Compound  Symmetry  System  Functional  Remark  Result
Be1 S5 Se3 Zn7  P3m1  -  AM05  -  harmonic mean of the directional hole effective masses 0.400 m_e
Ba3 Mg1 O9 U2  P3̄m1  -  r²SCAN+U  -  elastic stiffness constant C11 198 GPa; elastic stiffness constant C12 77.3 GPa; elastic stiffness constant C13 76.1 GPa; elastic stiffness constant C33 203 GPa; elastic stiffness constant C44 59.9 GPa; elastic stiffness constant C14 3.2 GPa
Co1 Rh2 S4  Fd3̄m  -  hybrid DFT (HSE06)  -  electronic density of states near the Fermi level (within about 0.4 eV) 0.505 states/eV per atom
(111̄) Cu2 Hg1 S1 Se3 Si1 surface  Cm  terminated by half a plane of Hg, with Se beneath, from the bulk band edges  DFT (r2SCAN)  -  E_vac − E_CBM 4.5 eV
rutile lead(IV) oxide  -  holes in the valence band  r²SCAN + SOC  The undoped crystal's own electrons and holes change the coefficient by 10 μV/K or more up to 10²⁰ per cm³ at 300 K, up to 10²¹ at 600 K and up to 10²¹ at 900 K, and the second set's often at heavier doping and lower temperature too. Those values, of which some even have their sign reversed, hang on the overlap, and on giving electrons and holes the same relaxation time. r2SCAN can close a real gap  Seebeck coefficient S at T = 900 K and doping concentration 1e+18 cm⁻³ -19 uV/K; Seebeck coefficient S at T = 900 K and doping concentration 1e+19 cm⁻³ -18 uV/K; Seebeck coefficient S at T = 900 K and doping concentration 1e+20 cm⁻³ -3 uV/K; Seebeck coefficient S at T = 900 K and doping concentration 1e+21 cm⁻³ 107 uV/K
(100) B2 Ba2 Cd1 O6 surface  C2/m  8.5 Å thin film  vdW-DF-cx  doubtful: it includes the strain energy of another functional's geometry  surface energy σ 0.9 J/m2
Al1 Ba2 Ge1 Pt6  C2/m  -  DFT (r2SCAN)  -  calculated band gap in the presence of spin-orbit coupling 0.00 eV
Mn1 O6 Ta1 W1  P4₂nm  -  r²SCAN+U  -  maximum local spin magnetic moment μ_spin within a sphere 4.13 Bohr magnetons; total energy of the lowest non-AM ordering minus that of the lowest AM ordering -17 meV per magnetic atom
Fe5IrSi2  P-4m2  -  DFT (r2SCAN)  -  modulus of elasticity in shear 64 GPa
V4MnMo3  P4/mmm  P4/mmm order with 50% unlike pairs  DFT (r2SCAN)  -  theoretical density 8.270 g/cm³; mean nearest-neighbour distance 2.601 angstrom
Ga2 Li1 Rb1 S4  I4̄  -  GAM  -  average electron effective mass 0.38 m_e
Cd1 Cl6 Pu1  C2/m  -  r²SCAN+rVV10  -  opposite-spin valence band edge below the VBM 0.47 eV; spin splitting between the conduction band edges 1.08 eV
Fe1 In3 Ir4  P4/mmm  -  MACE-MPA-0 (machine-learned potential)  -  ΔHf 0.0 eV/atom
La1 Mg10 Zn2  Fmmm  -  DFT (r2SCAN)  -  width of the hyperbolic region 0.00 eV; mean ε2 over 800–2500 nm (interband only, no Drude term) 63
Mo2 N4 Nb1 Ti1  P6̄m2  neutral Mo vacancy (V_Mo), 32-atom cell, chemical potentials of the pure elements  hybrid DFT (HSE06)  doubtful: it includes the strain energy of another functional's geometry  formation energy E_f 2.2 eV
Cs2IrCl5F  I4mm  -  hybrid DFT (HSE06)  -  highest Ir on-site moment magnitude within atom-centered spheres 0.51 Bohr magnetons